Simulation summary

## Y<sub>2</sub>ScPdGa<sub>3</sub>Ge<sub>2</sub> in Amm2, #38
r2SCAN meta-GGA results
interband ε2 (0.5 eV): 43
interband ε2 (0.75 eV): 25
interband ε2 (1 eV): 22
interband ε2 (1.25 eV): 26
interband ε2 (1.5 eV): 27
interband ε2 (2 eV): 22

## ZrGeSb in P4/nmm, #129
r2SCAN meta-GGA results
compliances at 0 K (S11 + S12): 4.59 1/TPa
compliances at 0 K (S13): -1.20 1/TPa
compliances at 0 K (S33): 5.35 1/TPa

## LaScTaIr<sub>2</sub> in I-4m2, #119
r2SCAN meta-GGA results
wavelength (dip in reflectance): 460 nm
reflectance (dip in reflectance): 43 %

## Na2UGeO6 in P42/m
r2SCAN meta-GGA results
electrons per atom (filled shells, Ge 4p): 1.0
band centre from the valence band top (filled shells, Ge 4p): -3.38 eV
electrons per atom (filled shells, O 2p): 4.8
band centre from the valence band top (filled shells, O 2p): -1.91 eV

## Ca12Co7FeO24 in P2
r2SCAN+U results
site moments (Fe): 3.93 μB

## Nd<sub>2</sub>NiMnO<sub>6</sub> in P2<sub>1</sub>/c, #14
HSE06 hybrid DFT results
electronic permittivity: 5.59
refractive index: 2.36
birefringence: 0.032
reflectance below the gap: 0.164
electronic polarisability: 16.5 Å³ per formula unit

## Fe<sub>3</sub>TiSn<sub>2</sub>(PO<sub>4</sub>)<sub>6</sub> in R3, #146
r2SCAN+U results
elastic constant (C11): 112 GPa
elastic constant (C12): -2.5 GPa
elastic constant (C13): 57.7 GPa
elastic constant (C33): 178 GPa
elastic constant (C44): 40.7 GPa
elastic constant (C14): -2.1 GPa

## Rh(111)/YF<sub>3</sub>(010) (β-YF3 structure)
r2SCAN+rVV10 results
remark: this method failed a lab check: a work of adhesion's change between two substrates
work of separation: 0.380 J/m²
work of adhesion (at most twice the metal's surface energy): 0.381 J/m²
contact angle: 149 degrees

## Sc<sub>5</sub>Hf<sub>3</sub>As<sub>8</sub> in R-3m, #166
r2SCAN meta-GGA results
remark: metallic, and in good metals electrons carry most of the heat
bulk over shear modulus: 1.50
longitudinal sound speed: 5.35 km/s
transverse sound speed: 3.18 km/s
mean sound speed: 3.52 km/s
Debye temperature: 385 K
minimum lattice thermal conductivity: 0.88 W/(m K)

## Hf<sub>2</sub>ZrGeO<sub>8</sub> in C2/m, #12
DFT (PBEsol) results
mean electron mass: 0.62 electron masses

## Rb2PuHfTe4 in P2/m
r2SCAN+rVV10 results
volume: 35 Å³ per atom

## SbP<sub>2</sub>O<sub>6</sub> in Cmcm, #63
r2SCAN meta-GGA results
mean Bader basin volume (Sb): 20.0 Å³
mean Bader basin volume (P): 2.9 Å³
mean Bader basin volume (O): 15.9 Å³

## YbZnSn in P63mc, holes
r2SCAN with spin–orbit coupling results
remark: The undoped crystal's own electrons and holes change the coefficient by 10 μV/K or more up to 10²¹ per cm³ at 300 K, up to 10²¹ at 600 K and up to 10²¹ at 900 K, and the second set's often at heavier doping and lower temperature too. Those values, of which some even have their sign reversed, hang on the overlap, and on giving electrons and holes the same relaxation time. r2SCAN can close a real gap
Seebeck coefficient at 600 K (doping 1e+18 per cm³): -68 μV/K
Seebeck coefficient at 600 K (doping 1e+19 per cm³): -68 μV/K
Seebeck coefficient at 600 K (doping 1e+20 per cm³): -68 μV/K
Seebeck coefficient at 600 K (doping 1e+21 per cm³): -74 μV/K

## CuIn<sub>5</sub>S<sub>8</sub> in F-43m, #216, at 300 K
r2SCAN meta-GGA results
frequency below which heat is carried in 100 nm grains (50%): 47 cm-1
frequency below which heat is carried in 100 nm grains (90%): 119 cm-1

## PtTi<sub>3</sub>Te<sub>6</sub> in R-3, #148
HSE06 hybrid DFT results
computed band gap with spin-orbit coupling: 0.00 eV

## Y2AgO4 in I4/mmm
r2SCAN meta-GGA results
daylight through a 10 nm film: 97 %
width of hyperbolic range: 1.65 eV
mean interband ε2 from 800 to 2500 nm: 0.01